Simulation summary

Calculations on the ordered BaZr0.75Ti0.25O3 (100) surface (P4/mmm) (outermost layer Zr3TiO8, subsurface Ba4O4, from the bulk band edges) with DFT (r2SCAN) yield a surface electron affinity of 3.80 eV.
With DFT (r2SCAN), we obtain for Zr2TiNi2 (Immm) an interband imaginary permittivity ε″ at 0.5 eV of 105, an interband imaginary permittivity ε″ at 0.75 eV of 66, an interband imaginary permittivity ε″ at 1 eV of 43, an interband imaginary permittivity ε″ at 1.25 eV of 35, an interband imaginary permittivity ε″ at 1.5 eV of 28 and an interband imaginary permittivity ε″ at 2 eV of 20.
With DFT (r2SCAN), we obtain for HfTa2B4 (Immm) a single-crystal elastic constant C11 of 592 GPa, a single-crystal elastic constant C12 of 168 GPa, a single-crystal elastic constant C13 of 107 GPa, a single-crystal elastic constant C22 of 507 GPa, a single-crystal elastic constant C23 of 150 GPa and a single-crystal elastic constant C33 of 613 GPa.
With DFT (r2SCAN), we obtain for TiNiSi-type LaPtSn (Pnma) a La a-axis RMS displacement at 298 K of 0.089 angstrom, a u_rms(La) along b at 298 K of 0.099 angstrom, a u_rms,∥c(La, 298 K) of 0.094 angstrom, a Pt a-axis RMS displacement at 298 K of 0.107 angstrom, a u_rms(Pt) along b at 298 K of 0.089 angstrom and a u_rms,∥c(Pt, 298 K) of 0.092 angstrom.
With r²SCAN+rVV10, we obtain for K3Pb2NpSe6 (C2/m) a 5f-projected electron count per Np site in the occupied bands of 3.9, a band center ε_5f − E_F of occupied Np states of -0.85 eV, a 4p-projected electron count per Se site in the occupied bands of 4.7 and a band center ε_4p − E_F of occupied Se states of -1.71 eV.
With r²SCAN+rVV10, we obtain for C11H7Br2N5O6 (P-1) a CBM effective mass of 9.00 m₀.
Calculations on Nb7W (I4/mmm) with DFT (r2SCAN) yield a calculated E_gap of 0.00 eV.
Calculations on InTaSe2 (P-6m2) with DFT (r2SCAN) yield a crystallographic density D_x of 8.28 g/cc.
With DFT (r2SCAN), we obtain for Pd6SbTe2 (I4mm) a 5s-projected electron count per Te site in the occupied bands of 1.8, a band center ε_5s − E_F of occupied Te states of -12.18 eV, a 5p-projected electron count per Te site in the occupied bands of 4.1 and a band center ε_5p − E_F of occupied Te states of -4.04 eV.
With r²SCAN+rVV10, we obtain for La6P5F (C2/m) a σ_abs/V for a small spherical nanoparticle in water at λ = 400–700 nm of 9.8 μm²/μm³ and a σ_abs/V for a small spherical nanoparticle in water at λ = 700–1350 nm of 14 μm²/μm³.
With DFT (r2SCAN), we obtain for Sc3Pd4Zn (R-3m) a main component V_zz of the EFG tensor at Zn of -0.30 ×10²¹ V/m², a quadrupole asymmetry parameter for zinc of 0.00, an abs(C_Q) for Zn of 0.877 MHz and a position of the highest-frequency peak in the zinc NQR spectrum of 0.263 MHz.
Calculations on Cr2MoVN4 (P3m1) (+2.4% biaxial strain in the (0001) plane) with DFT (r2SCAN) yield an ε_⊥ (normal to the (0001) plane) of -1.079 %.